TaOBr2 (No. 59), temperature: 300 / Boltzmann equation in r2SCAN+rVV10 / mean lattice thermal conductivity at 300 K by the Boltzmann equation in r2SCAN 8.20 W/(m K) / lattice thermal conductivity in its worst direction at 300 K by the Boltzmann equation in r2SCAN 0.63 W/(m K) / mean width of the phonons, as a share of their frequency, in r2SCAN with dispersion forces at 300 K 1.7 % / share of the lattice thermal conductivity that is tunnelling between modes at 300 K by the Boltzmann equation in r2SCAN 3.00 %
trechmannite (AgAsS2), temperature: 300 / Boltzmann equation in r2SCAN+rVV10 / mean lattice thermal conductivity at 300 K by the Boltzmann equation in r2SCAN 0.64 W/(m K) / lattice thermal conductivity in its worst direction at 300 K by the Boltzmann equation in r2SCAN 0.58 W/(m K) / ratio of the best direction's lattice thermal conductivity to the worst's at 300 K by the Boltzmann equation in r2SCAN 1.15 / mean width of the phonons, as a share of their frequency, in r2SCAN with dispersion forces at 300 K 4.9 % / share of the lattice thermal conductivity that is tunnelling between modes in r2SCAN with dispersion forces at 300 K 25 %
AgGaTeS (No. 33), temperature: 300 / Boltzmann equation in r2SCAN / mean lattice thermal conductivity at 300 K by the Boltzmann equation in r2SCAN 0.97 W/(m K) / lattice thermal conductivity in its worst direction at 300 K by the Boltzmann equation in r2SCAN 0.88 W/(m K) / ratio of the best direction's lattice thermal conductivity to the worst's at 300 K by the Boltzmann equation in r2SCAN 1.22 / mean width of the phonons, as a share of their frequency, at 300 K by the Boltzmann equation in r2SCAN 3.49 % / share of the lattice thermal conductivity that is tunnelling between modes at 300 K by the Boltzmann equation in r2SCAN 10.13 %
InAs (Pbam), temperature: 300, grain: 50 / Boltzmann equation in r2SCAN+rVV10 / mean lattice thermal conductivity at 300 K by the Boltzmann equation in r2SCAN 9.14 W/(m K) / lattice thermal conductivity in its worst direction at 300 K by the Boltzmann equation in r2SCAN 7.45 W/(m K) / ratio of the best direction's lattice thermal conductivity to the worst's at 300 K by the Boltzmann equation in r2SCAN 1.58 / mean width of the phonons, as a share of their frequency, at 300 K by the Boltzmann equation in r2SCAN 1.11 % / share of the lattice thermal conductivity that is tunnelling between modes at 300 K by the Boltzmann equation in r2SCAN 1.50 % / mean lattice thermal conductivity in r2SCAN with dispersion forces at 300 K in grains of 50 nm 3.3 W/(m K); vs experiment: InAs (zincblende, F-43m): thermal conductivity = 26 W/(m K)
Re2SeS3 (No. 2), temperature: 300 / Boltzmann equation in r2SCAN+rVV10 / mean lattice thermal conductivity at 300 K by the Boltzmann equation in r2SCAN 35.58 W/(m K) / mean width of the phonons, as a share of their frequency, in r2SCAN with dispersion forces at 300 K 0.3 % / share of the lattice thermal conductivity that is tunnelling between modes at 300 K by the Boltzmann equation in r2SCAN 0.40 %
RbKGa2O4 (No. 61), temperature: 300 / Boltzmann equation in r2SCAN+rVV10 / mean lattice thermal conductivity at 300 K by the Boltzmann equation in r2SCAN 1.09 W/(m K) / mean width of the phonons, as a share of their frequency, in r2SCAN with dispersion forces at 300 K 6.8 % / share of the lattice thermal conductivity that is tunnelling between modes in r2SCAN with dispersion forces at 300 K 59 %